According to r2SCAN+rVV10, K4HgSb2 (space group R-3m) has a formation energy of -0.54 eV per atom.
At the r2SCAN+rVV10 level, Ba2PtGe (space group R3m) shows a formation energy of -0.75 eV per atom.
According to r2SCAN+rVV10, YNi2Si2 (space group I4/mmm) has a formation energy of -0.89 eV per atom.
According to r²SCAN, ZrIrPd2 (space group P4/mmm) has a formation energy of -0.75 eV per atom.